Compound  Symmetry  Case  Method  Remark  Result
P4/mmm FeNi(101) on P63/mmc Al5C3N(0001)  -  -  r2SCAN+rVV10 with HSE06 band edges  this method failed a lab check: a barrier's change between two metals on one substrate  Schottky barrier Φ_n 0.71 eV; Schottky barrier Φ_p 1.59 eV
Sc3Ir2Cu  P-3m1  -  DFT (r2SCAN)  40% if the elements aren't told apart  proportion of the equilibrium particle surface occupied by the dominant facet type 23 %
calcium bismuth hafnium oxide CaBi₂HfO₆  R3  -2.4% biaxial strain in the (0001) plane  hybrid DFT (HSE06)  -  frequency of the lowest Γ-point optical mode (negative values denote imaginary frequencies) 75.37 cm^-1
F-43m SiGe(110)/Pbcn MgNb₂O₆(100) heterojunction  -  -  r2SCAN+rVV10 with HSE06 band edges  -  VBO (SiGe relative to MgNb₂O₆) 3.67 eV; CBO (SiGe relative to MgNb₂O₆) -0.51 eV
rubidium oxide Rb₄O  I4/mmm  (103) slab  r2SCAN+rVV10  -  E_surf 0.16 J/m^2
potassium lead lanthanum selenide KPb₄LaSe₆  I4₁/amd  -  r2SCAN+rVV10  -  magnetic moment per atom 0.00 μ_B/atom
Zr-Ni-Al compound Zr₅Ni₄Al  P4/m  -  DFT (r2SCAN)  -  relative change in cell parameter a (%) for a relative volume change of 1% 0.31; percent change in lattice parameter c per 1% change in volume 0.38
CuC5NH5Cl3  P-1  -  r2SCAN+rVV10  -  mean Bader effective charge Q_B of N -1.36 e; mean Bader effective charge Q_B of H 0.23 e; mean Bader effective charge Q_B of Cu 1.00 e; mean Bader effective charge Q_B of C 0.20 e; mean Bader effective charge Q_B of Cl -0.60 e
Tl2Cd2(SO4)3  P213  -  B3LYP  -  formation energy from the elements -1.40 eV/atom
NiAl(110) contact to 1L GeSe  -  -  r2SCAN+rVV10 with HSE06 band edges  the sheet didn't stay whole; this method failed a lab check: a barrier's change between two contacts, against spectra  Schottky barrier Φ_n 1.173 eV; Schottky barrier Φ_p 0.697 eV
La-Pt-Sn compound LaPt₃Sn  I4mm  -  DFT (r2SCAN)  -  modulus of rigidity (G) 42.4 GPa; Young's modulus 115 GPa; ν 0.35; ρ 13.3 g/cc; bulk modulus (K) 130 GPa; A^U 0.08
amorphous TaO (atomic ratio Ta:O = 28.6:71.4)  -  Si_O center  hybrid DFT (HSE06)  this method missed its lab check; a learned potential made the glass; only 2 of 6 sites gave a value  σ[ε_vert(+1→0) − E_VBM] over sites 0.18 eV
amorphous In–Ge–Te (14 at.% In, 11 at.% Ge and 75 at.% Te)  -  -  r2SCAN+rVV10  a learned potential made the glass; its conductivities tend to be high  Cahill-Pohl minimum thermal conductivity at 300 K 0.24 W m-1 K-1; Cahill-Pohl minimum thermal conductivity at high temperature 0.25 W m-1 K-1; speed of sound (longitudinal) 2.28 km s⁻¹; transverse sound velocity v_t 1.23 km s⁻¹
Cd₅S₃Te₂  I-4m2  -1.5% uniaxial strain along [001]  PET-OMAD-S+D3(BJ) (machine-learned potential)  without LO-TO splitting  highest optical phonon frequency at Γ 287 cm^-1
zinc scandium selenide ZnSc₆Se₅  C2/m  -  DFT (r2SCAN)  -  mean Bader effective charge Q_B of Zn -1.99 e; mean Bader effective charge Q_B of Sc 1.58 e; mean Bader effective charge Q_B of Se -1.50 e
Ti-Nb-Au compound Ti₃Nb₃Au₂  R32  -  DFT (r2SCAN)  -  bulk resistivity at room temperature 63.0 μΩ·cm
Ni3Pt4Cu  Pmma  -  DFT (r2SCAN)  -  avg. Bader vol. (Ni) 9.9 Å3; avg. Bader vol. (Pt) 16.6 Å3; avg. Bader vol. (Cu) 9.9 Å3
Y-Mg-Pd compound YMgPd₄  F-43m  -  DFT (r2SCAN)  -  Re(ε) at 633 nm -4.8; imaginary permittivity ε″ at 633 nm 20
zinc aluminum sulfide Zn₂Al₂S₅  P2₁  hole transport  HSE06+SOC  -  Seebeck coefficient S at T = 900 K and doping concentration 1e+18 cm⁻³ 756 μV K⁻¹; Seebeck coefficient S at T = 900 K and doping concentration 1e+19 cm⁻³ 558 μV K⁻¹; Seebeck coefficient S at T = 900 K and doping concentration 1e+20 cm⁻³ 362 μV K⁻¹; Seebeck coefficient S at T = 900 K and doping concentration 1e+21 cm⁻³ 178 μV K⁻¹
silicon(IV) oxide  I-42d  F_O center  r2SCAN with HSE06 band edges  further charges may be stable  (+/−) charge transition level above the VBM 5.20 eV; (+/−) charge transition level below the CBM 2.51 eV
Ru-Al compound RuAl₂  Fm-3m  -  PBEsol+DMFT  -  largest screened d-shell local moment in the paramagnetic phase 0.049 Bohr magnetons; maximum equal-time d-shell moment 1.342 Bohr magnetons; quasiparticle mass enhancement factor m*/m_b 1.086
rubidium lithium oxide Rb₅LiO₆  Imm2  -  vdW-DF2  doubtful  m_h* (harmonic average over directions) 4.549 m0
Cu4AuZn  P6/mmm  -  DFT (r2SCAN)  -  Cu 3d partial density of states at the Fermi level per eV per Cu atom 0.096; Au 5d partial density of states at the Fermi level per eV per Au atom 0.078; Zn 3d partial density of states at the Fermi level per eV per Zn atom 0.007
vanadium tungsten molybdenum selenide VWMo₂Se₈  Imm2  -  rev-vdW-DF2  -  density of electronic states g(E) within roughly 0.4 eV on either side of the Fermi level 0.341 states/eV per atom
lanthanum nickel rhodium silicide La₃Ni₂Rh₂Si₄  Immm  -  DFT (r2SCAN)  -  formation energy from the elements -0.89 eV/atom
Ni-Cu-Ga compound NiCu₃Ga  Cmcm  -  DFT (r2SCAN)  -  abs. cross section per particle volume (small sphere in water, 400–700 nm) 19 μm²/μm³; abs. cross section per particle volume (small sphere in water, 700–1350 nm) 4.3 μm²/μm³
Mg-Au compound Mg₁₃Au₂  P-1  -  DFT (r2SCAN)  -  density of states at the Fermi energy including spin-orbit interaction 0.35 per eV per atom
barium ruthenium aluminum oxide Ba₂RuAlO₆  Fm-3m  -  DFT-LDA  not the ground state; doubtful: it includes the strain energy of another functional's geometry  formation energy from the elements -2.62 eV/atom
Cu2BeSnS4  I-4  (100) surface  HSE06, as a correction to r2SCAN+rVV10  -  surface HSE06 ionisation potential (IP) 5.75 eV; electron affinity χ of the lowest-energy surface calculated with HSE06 3.98 eV
calcium magnesium cobalt oxide CaMg₃₀CoO₃₂  P4/mmm  -  r2SCAN+U  -  formation energy from the elements -2.98 eV/atom
amorphous SiAlZnBaOx (Si:Al:Zn:Ba = 45:23:21:11)  -  -  r2SCAN+rVV10  a learned potential made the glass  mass density 3.35 g/cc
barium copper aluminum phosphide BaCuAlP₂  Cmme  -  r2SCAN shifted to the HSE06 gap  -  computed E_onset − E_g 0.56 eV; photon energy hν at the 10 per micron onset of direct absorption 2.21 eV; direct contribution to the absorption coefficient at 589 nm 9.6 per μm; limiting efficiency of a 0.5-micrometre-thick solar cell based on the direct absorption spectrum 17.1 %